With DFT (r2SCAN), we obtain for BaAu$_{3}$Ge (P4/nmm, no. 129) an average net Bader charge per Ba atom of 1.39 e, an average net Bader charge per Au atom of -0.54 e and an average net Bader charge per Ge atom of 0.23 e. With r²SCAN with HSE06 band edges, we obtain for the F$_{O}$ defect in Sr$_{2}$Al$_{6}$O$_{11}$ (Pnnm, no. 58) (lattice site 8h, frac. coords 0.18 0.55 0.16, in the growth limit where the defect forms most readily) (remark: further charges may be stable) a ΔE$_{f}$(q = +1) with the Fermi energy at the VBM of -3.18 eV and a ΔE$_{f}$(q = -1) with the Fermi energy at the VBM of 8.29 eV. With DFT (r2SCAN), we obtain for the Cu$_{Mg}$ defect in Mg$_{2}$ScPd$_{2}$ (P$\bar{3}$m1, no. 164) (on 1 of 12 sublattice sites) an energy of substitution of 0.87 eV. Calculations on CuNiTe (F$\bar{4}$3m, no. 216) with DFT (r2SCAN) yield a 3d-projected local density of states at the Fermi level per eV per copper atom of 0.21, a 3d-projected local density of states at the Fermi level per eV per nickel atom of 0.63, a 5s-projected local density of states at the Fermi level per eV per tellurium atom of 0.037 and a 5p-projected local density of states at the Fermi level per eV per tellurium atom of 0.48. Calculations on LaMn$_{2}$O$_{5}$ (Pbam, no. 55) with r²SCAN+U yield a gravimetric heat capacity at constant volume (298 K) of 0.459 J/(g K). Calculations on AgMn(SO4)2 (C2/m) with r²SCAN+U yield an electron effective mass m* of 7.30 m_e. With DFT (r2SCAN), we obtain for Ga8As7P (F-43m) an rms vibrational amplitude of gallium along a single axis at T = 0 K of 0.043 Å, an rms vibrational amplitude of arsenic along a single axis at T = 0 K of 0.040 Å and an rms vibrational amplitude of phosphorus along a single axis at T = 0 K of 0.047 Å. With r²SCAN with HSE06 band edges, we obtain for Ni2Ga3 on β-Ga2O3(100) (remark: this method failed its lab check) a Φ$_{Bn}$ of 0.28 eV and a Φ$_{Bp}$ of 3.91 eV. With r²SCAN+rVV10, we obtain for the ζ-Fe2N-structured V$_{2}$C (110)/Sn (100) interface an interfacial work of separation of 2.91 J m-2, a min(W$_{sep}$, 2γ_metal) of 1.19 J m-2, a Young–Dupré contact angle of 0 deg and an interface distance d$_{int}$ of 1.74 Å. With DFT (r2SCAN), we obtain for a (101) slab of Hf$_{2}$NiRuSb$_{2}$ (I$\bar{4}$2d, no. 122) (outermost layer half a plane of HfSb, subsurface Ru, HfSb and Ni, from the bulk band edges) a surface EA of 3.47 eV. With DFT (r2SCAN), we obtain for Er2Si2O7 (C2/m) a maximum polar-mode LO frequency ω$_{LO}$ of 1159 cm^-1. Calculations on SrH2PbO2BrCl (Cm) with DFT (PBEsol) yield a cell volume per atom of 18.1 Å^3/atom. Calculations on Cu (110) on CdGeAs$_{2}$ (110), coincidence cell 2 with r²SCAN+rVV10 yield a shortest interatomic distance across the interface of 2.31 Å and an interfacial dipole of -0.116 eV. Calculations on Cs$_{2}$PbHfSe$_{4}$ (P2/m, no. 10) with hybrid DFT (HSE06) yield a calculated minimum direct band gap of 1.397 eV. With r²SCAN+rVV10, we obtain for C$_{8}$H$_{6}$ClNO (P2$_{1}$/c, no. 14) a N NQCC (absolute value) of 2.97 MHz, a highest nuclear quadrupole resonance frequency of nitrogen of 2.51 MHz, a V$_{zz}$ at the Cl nucleus of 34.3 ×10²¹ V/m², an EFG asymmetry parameter η at the Cl site of 0.09, a Cl NQCC (absolute value) of 67.8 MHz and a highest nuclear quadrupole resonance frequency of chlorine of 33.9 MHz. Calculations on PbPd2O4 (I41/a) with DFT (r2SCAN) yield a DOS at the Fermi level of 0.45 per eV per atom.